{"formula": "orthorhombic MgGaF5", "sg": "#20", "xc": "r2SCAN", "elastic stiffness C44 [GPa]": 58.5, "elastic stiffness C55 [GPa]": 71.6, "elastic stiffness C66 [GPa]": 39.6}
{"formula": "tetragonal V2Mn3", "sg": "#139", "xc": "r2SCAN", "elastic stiffness C11 [GPa]": 192, "elastic stiffness C12 [GPa]": 48.9, "elastic stiffness C13 [GPa]": 35.1, "elastic stiffness C33 [GPa]": 256, "elastic stiffness C44 [GPa]": 71.7, "elastic stiffness C66 [GPa]": 87.3}
{"formula": "monoclinic AuSb2S2", "sg": "#11", "xc": "r2SCAN+rVV10", "elastic stiffness C11 [GPa]": 46.8, "elastic stiffness C12 [GPa]": 20.3, "elastic stiffness C13 [GPa]": 22.9, "elastic stiffness C23 [GPa]": 31.5, "elastic stiffness C33 [GPa]": 34.9}
{"formula": "triclinic AgCrOF4", "sg": "#2", "xc": "r2SCAN+U", "elastic stiffness C44 [GPa]": 55.3, "elastic stiffness C55 [GPa]": 22.3, "elastic stiffness C66 [GPa]": 30.0, "elastic stiffness C14 [GPa]": -26.4, "elastic stiffness C15 [GPa]": 6.1, "elastic stiffness C16 [GPa]": -5.9}
{"formula": "triclinic MgV5O12", "sg": "#1", "xc": "r2SCAN+U", "elastic stiffness C44 [GPa]": 57.3, "elastic stiffness C55 [GPa]": 64.3, "elastic stiffness C66 [GPa]": 78.6, "elastic stiffness C14 [GPa]": -8.6, "elastic stiffness C15 [GPa]": 3.7, "elastic stiffness C16 [GPa]": 1.0}
{"formula": "alpha-trilithium hexafluorovanadate", "xc": "r2SCAN+U", "elastic stiffness C11 [GPa]": 84.8, "elastic stiffness C12 [GPa]": 41.6, "elastic stiffness C13 [GPa]": 33.5, "elastic stiffness C22 [GPa]": 102, "elastic stiffness C23 [GPa]": 56.9, "elastic stiffness C33 [GPa]": 111}
{"formula": "triclinic C20H12Cd3N2O12", "sg": "#2", "xc": "r2SCAN+rVV10", "elastic stiffness C45 [GPa]": 3.1, "elastic stiffness C46 [GPa]": -6.1, "elastic stiffness C56 [GPa]": -8.7}
{"formula": "InPO4·H2O", "sg": "P-1", "xc": "r2SCAN", "elastic stiffness C44 [GPa]": 32.0, "elastic stiffness C55 [GPa]": 28.6, "elastic stiffness C66 [GPa]": 56.2, "elastic stiffness C14 [GPa]": -5.3, "elastic stiffness C15 [GPa]": -5.8, "elastic stiffness C16 [GPa]": -9.5}
{"formula": "C10H5Ag2N3O4", "sg": "Cc", "xc": "r2SCAN+rVV10", "elastic stiffness C46 [GPa]": 21.6}
{"formula": "monoclinic La3Pd4Si2", "sg": "#12", "xc": "r2SCAN", "elastic stiffness C46 [GPa]": -6.8}
{"formula": "monoclinic C14H8Cl2O2", "sg": "#13", "xc": "r2SCAN+rVV10", "elastic stiffness C46 [GPa]": 0.0}
{"formula": "CaCo2Si2", "sg": "I4/mmm", "xc": "r2SCAN", "elastic stiffness C11 [GPa]": 256, "elastic stiffness C12 [GPa]": 80.4, "elastic stiffness C13 [GPa]": 65.3, "elastic stiffness C33 [GPa]": 169, "elastic stiffness C44 [GPa]": 95.1, "elastic stiffness C66 [GPa]": 115}
{"formula": "orthorhombic PrPt", "sg": "#63", "xc": "r2SCAN", "elastic stiffness C11 [GPa]": 124, "elastic stiffness C12 [GPa]": 69.9, "elastic stiffness C13 [GPa]": 83.3, "elastic stiffness C22 [GPa]": 144, "elastic stiffness C23 [GPa]": 85.1, "elastic stiffness C33 [GPa]": 130}
{"formula": "VNiPt", "sg": "Pmmm", "xc": "r2SCAN", "elastic stiffness C12 [GPa]": 202, "elastic stiffness C13 [GPa]": 119, "elastic stiffness C22 [GPa]": 324, "elastic stiffness C23 [GPa]": 212, "elastic stiffness C33 [GPa]": 422}
{"formula": "tetragonal TiMnGa2", "sg": "#123", "xc": "r2SCAN", "elastic stiffness C11 [GPa]": 174, "elastic stiffness C12 [GPa]": 60.9, "elastic stiffness C13 [GPa]": 71.5, "elastic stiffness C33 [GPa]": 190, "elastic stiffness C44 [GPa]": 96.9, "elastic stiffness C66 [GPa]": 72.1}
{"formula": "triclinic La4Co3CrO12", "sg": "#2", "xc": "r2SCAN+U", "elastic stiffness C11 [GPa]": 311, "elastic stiffness C12 [GPa]": 127, "elastic stiffness C13 [GPa]": 86.1, "elastic stiffness C22 [GPa]": 325, "elastic stiffness C23 [GPa]": 134, "elastic stiffness C33 [GPa]": 298}
{"formula": "orthorhombic CuCrTaS4", "sg": "#74", "xc": "r2SCAN", "elastic stiffness C44 [GPa]": 45.6, "elastic stiffness C55 [GPa]": 46.1, "elastic stiffness C66 [GPa]": 37.0}
{"formula": "La2GaAl7", "sg": "P-4m2", "xc": "r2SCAN", "elastic stiffness C11 [GPa]": 90.7, "elastic stiffness C12 [GPa]": 51.1, "elastic stiffness C13 [GPa]": 64.9, "elastic stiffness C33 [GPa]": 108, "elastic stiffness C44 [GPa]": 33.0, "elastic stiffness C66 [GPa]": 39.6}
{"formula": "Ti3MnN", "sg": "Cmcm", "xc": "r2SCAN", "elastic stiffness C11 [GPa]": 294, "elastic stiffness C12 [GPa]": 86.0, "elastic stiffness C13 [GPa]": 58.9, "elastic stiffness C22 [GPa]": 216, "elastic stiffness C23 [GPa]": 82.5, "elastic stiffness C33 [GPa]": 232}
{"formula": "monoclinic BaAl4Se7", "sg": "#7", "xc": "r2SCAN+rVV10", "elastic stiffness C46 [GPa]": 0.0}
{"formula": "orthorhombic HfZrGe2", "sg": "#26", "xc": "r2SCAN", "elastic stiffness C44 [GPa]": 76.9, "elastic stiffness C55 [GPa]": 129, "elastic stiffness C66 [GPa]": 46.1}
{"formula": "orthorhombic MgPdIn2", "sg": "#63", "xc": "r2SCAN", "elastic stiffness C11 [GPa]": 64.3, "elastic stiffness C12 [GPa]": 71.4, "elastic stiffness C13 [GPa]": 60.3, "elastic stiffness C22 [GPa]": 130, "elastic stiffness C23 [GPa]": 56.2, "elastic stiffness C33 [GPa]": 127}
{"formula": "monoclinic C9H4Cl6O4", "sg": "#4", "xc": "r2SCAN+rVV10", "elastic stiffness C11 [GPa]": 23.4, "elastic stiffness C12 [GPa]": 6.2, "elastic stiffness C13 [GPa]": 9.8, "elastic stiffness C22 [GPa]": 16.0, "elastic stiffness C23 [GPa]": 10.0, "elastic stiffness C33 [GPa]": 19.3}
{"formula": "triclinic C6H16N2O10Te2V2", "sg": "#2", "xc": "r2SCAN+rVV10", "elastic stiffness C11 [GPa]": 65.6, "elastic stiffness C12 [GPa]": 7.8, "elastic stiffness C13 [GPa]": 23.3, "elastic stiffness C22 [GPa]": 104, "elastic stiffness C23 [GPa]": 14.7, "elastic stiffness C33 [GPa]": 36.6}